r²SCAN gives Ca6Pt5Au (Immm) a calculated band gap with spin-orbit coupling of 0.00 eV. r²SCAN predicts that As4Ba2Be2U (C2/m) has a calculated band gap with spin-orbit coupling of 0.00 eV. HSE gives AsLuPt (P6_3/mmc) a calculated band gap with spin-orbit coupling of 0.00 eV. r²SCAN predicts that La12ScSn3 (P4/mmm) has a calculated band gap with spin-orbit coupling of 0.00 eV. r²SCAN predicts that Hf4AuAlC2 (P-6m2) has a calculated band gap with spin-orbit coupling of 0.00 eV. HSE gives KS12TaW5 (Pm) a calculated band gap with spin-orbit coupling of 1.92 eV. r²SCAN predicts that Te4Ti5 (I4/m) has a calculated band gap with spin-orbit coupling of 0.00 eV. r²SCAN+U gives Ba4NiTa10O30 (C2) a calculated band gap with spin-orbit coupling of 2.93 eV. r²SCAN gives Mg4IrPtGe2 (P-6m2) a calculated band gap with spin-orbit coupling of 0.00 eV. HSE gives AsInNi5 (P4/mmm) a calculated band gap with spin-orbit coupling of 0.00 eV. HSE predicts that a random substitutional alloy of Ca0.5Sr0.5SiO3 (P-1) has a calculated band gap with spin-orbit coupling of 6.33 eV and a calculated gap bowing of 0.26 eV. HSE predicts that MgIn2As2 (P63/mmc) has a calculated band gap with spin-orbit coupling of 0.00 eV. HSE gives O6PbSbTi (P-31c) a calculated band gap with spin-orbit coupling of 0.00 eV. HSE predicts that Bi3Cs2 (Fmmm) has a calculated band gap with spin-orbit coupling of 0.00 eV. r²SCAN gives NiTi2W (P4/mmm) a calculated band gap with spin-orbit coupling of 0.00 eV. r²SCAN gives Hf3In3Zr2 (Pmmm) a calculated band gap with spin-orbit coupling of 0.00 eV. r²SCAN predicts that Ag7Au3Zn (P3m1) has a calculated band gap with spin-orbit coupling of 0.00 eV. HSE predicts that a random substitutional alloy of Ba0.5Ca0.5MoO4 (I4_1/a) has a calculated band gap with spin-orbit coupling of 5.21 eV and a calculated gap bowing of 0.09 eV. r²SCAN gives ThGa2 (I41/amd) a calculated band gap with spin-orbit coupling of 0.00 eV. In the lab, it shows a band gap of 0 eV (Cc type, tetragonal, a metal, no gap). r²SCAN gives AsLaRh2Sn (P4/nmm) a calculated band gap with spin-orbit coupling of 0.00 eV. HSE predicts that Ca2SbAs2 (P4/mbm) has a calculated band gap with spin-orbit coupling of 0.00 eV. r²SCAN+rVV10 gives Mo2Te6V (C2/m) a calculated band gap with spin-orbit coupling of 0.00 eV. r²SCAN+rVV10 predicts that Bi2In3Sn (C2/c) has a calculated band gap with spin-orbit coupling of 0.00 eV. HSE gives PbTe3 (P4/mmm) a calculated band gap with spin-orbit coupling of 0.00 eV. HSE predicts that a random substitutional alloy of InGaSe (In content 50%) (P-6m2) has a calculated band gap with spin-orbit coupling of 1.42 eV and a calculated gap bowing of 0.21 eV. r²SCAN predicts that GePPt5 (P4/mmm) has a calculated band gap with spin-orbit coupling of 0.00 eV. r²SCAN gives CoLa6Pd2Pt (P2_1/c) a calculated band gap with spin-orbit coupling of 0.00 eV. HSE gives a random substitutional alloy of Ti0.95Zr0.05O2 (Pbca) a calculated band gap with spin-orbit coupling of 3.91 eV and a calculated gap bowing of 0.70 eV. Measurements on undoped Ti0.95Zr0.05O2 (alloy, rutile, P42/mnm) find an optical gap of 2.81 eV (ceramic, diffuse reflectance Tauc plot). HSE gives BiIn3Na4S8 (R-3m) a calculated band gap with spin-orbit coupling of 2.00 eV. HSE gives a random substitutional alloy of AlGaP (Al content 63.1%) (F-43m) a calculated band gap with spin-orbit coupling of 2.25 eV, a least direct gap at the points calculated of 3.51 eV and a calculated gap bowing of 0.07 eV. r²SCAN gives ThNiAl4Si2 (P4/mmm) a calculated band gap with spin-orbit coupling of 0.00 eV. r²SCAN+rVV10 predicts that La4SnAs2S (P2/m) has a calculated band gap with spin-orbit coupling of 0.00 eV.